DFT results

r2SCAN predicts that Ba2Au3ZnGa4 (P-4m2, tetragonal) has an electrons per atom (filled shells, Ga 4s) of 1.5, a band centre from the Fermi level (filled shells, Ga 4s) of -6.03 eV, an electrons per atom (filled shells, Ga 4p) of 2.6 and a band centre from the Fermi level (filled shells, Ga 4p) of -2.64 eV. r²SCAN with HSE06 band edges predicts that a W3Re/a-SiO2 stack (remark: a learned potential made the glass; doubtful) has a hole barrier of 5.01 eV. r²SCAN+rVV10 predicts that Rb4YbI6 (R-3c) has an electrons per atom (filled shells, Rb 4p) of 6.0, a band centre from the valence band top (filled shells, Rb 4p) of -13.07 eV, an electrons per atom (filled shells, Yb 5d) of 1.6, an electrons per atom (filled shells, Yb 4f) of 14, a band centre from the valence band top (filled shells, Yb 4f) of -0.01 eV and an electrons per atom (filled shells, I 5p) of 5.6. PBEsol gives a (100) thin film of Ta4Co5 (thickness ≈ 12 Å, indexed as {110} in the underlying cubic cell, Ni substituted for the outermost Co) a density of states within about 0.2 eV of the Fermi level of 1.084 states/eV per atom. r²SCAN+rVV10 predicts that a-Si0.62P0.3Y0.08O2.11 (remark: a learned potential made the glass; this method failed its lab check; its conductivities tend to be low) has a Allen-Feldman thermal conductivity at 300 K of 0.749 W/(m K) and a thermal diffusivity at 300 K of 0.430 mm²/s. HSE06 with spin–orbit coupling gives mobile electrons in YSe2 (yttrium diselenide) (P21/c, monoclinic) a Seebeck coefficient at 300 K (doping 1e+18 per cm³) of -372 μV/K, a Seebeck coefficient at 300 K (doping 1e+19 per cm³) of -188 μV/K and a Seebeck coefficient at 300 K (doping 1e+20 per cm³) of -54 μV/K. r2SCAN predicts that TiWC2 (P63/mmc, hexagonal) has a formation energy of -0.5 eV per atom. r2SCAN gives Y2Cu3Zn2 (C2/m) a nearest neighbours (Cu–Zn) of 2.49 Å, a nearest neighbours (Cu–Cu) of 2.54 Å and a nearest neighbours (Y–Zn) of 2.90 Å. As measured, CuGaSe2 (I-42d) has a = 5.618, c = 11.01 Å (chalcopyrite, 298 K) and a density of 5.56 g/cm³ (chalcopyrite). HSE06 gives chalcopyrite CuGaSe2 (I-42d) a lattice constant a of 5.649 Å, a lattice constant c of 11.11 Å, a density of 5.456 g/cm³, a mean distance to the nearest neighbour of 2.430 Å and a mean distance from Ga to its 4 nearest neighbours of 2.428 Å. r²SCAN+rVV10 gives Er(OH)2Cl (P21/m) a mean phonon frequency (Er) of 131 cm-1, a mean phonon frequency (O) of 443 cm-1, a mean phonon frequency (H) of 1644 cm-1 and a mean phonon frequency (Cl) of 171 cm-1. r2SCAN gives Pd2Zn3Al2 (C2/m, monoclinic) a quadrupole coupling size (Al) of 3.42 MHz and a highest NQR line (Al) of 0.978 MHz. r2SCAN gives the (111) facet of ZrZn4 (Fm-3m, cubic) a surface energy of 1.6 J/m². r²SCAN+rVV10 predicts that SrSe3 (Aea2, orthorhombic) has an electron mass (along c) of 0.43 m_e, an electron mass (along b) of 0.55 m_e and an electron mass (along a) of 0.58 m_e. r²SCAN+U predicts that Cs2Mo3O(PO4)(P2O7)2 (P21/m, monoclinic) has a nearest neighbours (P–O) of 1.49 Å, a nearest neighbours (Mo–O) of 1.85 Å and a nearest neighbours (Cs–O) of 2.92 Å. r²SCAN+rVV10 predicts that CsRbAgBi (P21/m) has a formation energy of -0.4 eV per atom. r²SCAN+rVV10 predicts that AcPaS4 (P4/mmm) has a rms displacement at 298 K (Ac, c) of 0.086 Å, a rms displacement at 298 K (Ac, perpendicular to c) of 0.093 Å, a rms displacement at 298 K (Pa, c) of 0.087 Å, a rms displacement at 298 K (Pa, perpendicular to c) of 0.079 Å, a rms displacement at 298 K (S, c) of 0.094 Å and a rms displacement at 298 K (S, perpendicular to c) of 0.099 Å. MACE-MPA-0 (machine-learned potential) gives TiMo5Ge2 (P-4m2) a bulk modulus of 246 GPa. PBEsol gives the (100) facet of SrMgHfPt2 (I-4m2, tetragonal) (4.3 Å thin film) (remark: doubtful) a density of states within about 0.2 eV of the Fermi level of 0.915 states/eV per atom. r2SCAN gives Ba4CuAg3 (Pmm2) an elastic constant (C11) of 37.0 GPa, an elastic constant (C12) of 19.0 GPa, an elastic constant (C13) of 15.2 GPa, an elastic constant (C22) of 38.8 GPa, an elastic constant (C23) of 18.1 GPa and an elastic constant (C33) of 24.5 GPa. r2SCAN predicts that TaRhPt2 (I4/mmm, tetragonal) has an interband ε2 (3 eV) of 33 and an interband ε2 (5 eV) of 10. r2SCAN predicts that Zr3RuRh2Ga3 (P-62m, hexagonal) has a permittivity at 633 nm (ε1) of 15 and a permittivity at 633 nm (ε2) of 16. MACE-MPA-0 (machine-learned potential) predicts that RuGe (P6/mmm, hexagonal) (remark: without LO-TO splitting) has a highest zone-center phonon of 267 cm⁻¹. r2SCAN gives the (011) facet of Y6Mg5Bi (Immm, orthorhombic) (Y-terminated, with Bi beneath and, on the other side, Mg-terminated, with Y, Mg, Y, Mg and Y beneath) a mean surface energy of 1.02 J/m² and a mean tensile surface stress averaged over directions of 1.0 N/m. r2SCAN gives V4Rh5Sb5 (I-4, tetragonal) an electrons per atom (filled shells, V 3d) of 3.8, a band centre from the valence band top (filled shells, V 3d) of -1.59 eV, an electrons per atom (filled shells, Rh 4d) of 8.4, a band centre from the valence band top (filled shells, Rh 4d) of -3.06 eV, an electrons per atom (filled shells, Sb 5s) of 1.6 and a band centre from the valence band top (filled shells, Sb 5s) of -9.81 eV.